Simulation summary

Crystal & Space group & Method & Result \\
\hline
PbGe2C & P3m1, #156 & rev-vdW-DF2 & unit cell volume (Z = 1) 78.33 Å³ \\
MgSe2 & R-3m, #166 & r2SCAN+rVV10 & unit cell volume (hexagonal axes) 220.3 Å³; number of atoms in the cell 9 \\
Li6PO5I & F-43m, #216 & SevenNet-0 (machine-learned potential) & unit cell volume 626.2 Å³; number of atoms in the cell 52 \\
VRh & P2/m, #10 & SevenNet-l3i5 (machine-learned potential) & unit cell volume 82.69 Å³; number of formula units Z 3 \\
TiFeCoGe & F-43m, #216 & DFT-PBEsol & unit cell volume (Z = 4) 189.1 Å³ \\
L12 NbRh3 & - & r2SCAN+rVV10 & unit cell volume (4 atoms) 57.30 Å³ \\
ZnAl2TiN4 & Pc & DFT-r2SCAN & unit cell volume (Z = 2) 178.7 Å³; volume per atom 11.17 Å³ \\
Na3YbF6 & P-31c, #163 & DFT-r2SCAN & unit cell volume (20 atoms) 296.6 Å³; volume per atom 14.83 Å³ \\
Ag2PdO2 & Immm, #71 & DFT-PBE & unit cell volume (Z = 2) 142.6 Å³; volume per atom 14.26 Å³ \\
CuSnNS & R-3m & PET-OMat-S (machine-learned potential) & unit cell volume (hexagonal axes) 369.3 Å³; number of atoms in the cell 24 \\
Zr2GeSiO8 & R3m, #160 & rigid-ion Morse (force field) & unit cell volume (hexagonal axes, 36 atoms) 917.1 Å³ \\
boron monophosphide & P-6m2, #187 & DFT (LDA) & unit cell volume (Z = 2) 62.31 Å³ \\
InAlNSb & R3m, #160 & WC & unit cell volume (hexagonal axes, 12 atoms) 261.6 Å³ \\
LaMgBi2 & P4/nmm & r2SCAN+rVV10 & unit cell volume 238.2 Å³; number of atoms in the cell 8; volume per atom 29.78 Å³ \\
SnGe5Si2 & P3m1, #156 & GFN1-xTB (tight binding) & unit cell volume 196.8 Å³; number of atoms in the cell 8; volume per atom 24.60 Å³ \\
EuB2C & Pbam, #55 & PBE+U & unit cell volume 193.0 Å³; number of formula units Z 4 \\
Y3ZnC & Pnma & DFT-r2SCAN & unit cell volume 454.2 Å³; number of formula units Z 4; volume per atom 22.71 Å³ \\
TiRu2 & P-6m2, #187 & PET-OMAD-S (machine-learned potential) & unit cell volume (Z = 2) 84.09 Å³; volume per atom 14.02 Å³ \\
Hf15Re9Ir8 & F-43m, #216 & DFT-r2SCAN & unit cell volume 2190 Å³; number of formula units Z 4; volume per atom 17.11 Å³ \\
sodium tetraselenophosphate & P-42_1c, #114 & r2SCAN+rVV10 & unit cell volume 381.3 Å³; number of formula units Z 2; volume per atom 23.83 Å³ \\
NaTl2PaSe4 & P2/m, #10 & r2SCAN+rVV10 & unit cell volume (8 atoms) 230.0 Å³; volume per atom 28.75 Å³ \\
La12Nb3ReO28 & Pm, #6 & DFT-HSE06 & unit cell volume (Z = 1) 661.8 Å³; volume per atom 15.04 Å³ \\
Nb3SiN & Cmcm, #63 & r2SCANh & unit cell volume 279.8 Å³; number of atoms in the cell 20; volume per atom 13.99 Å³ \\
hawleyite (cadmium(II) sulfide) & - & DFT-PBEsol & unit cell volume (8 atoms) 198.6 Å³ \\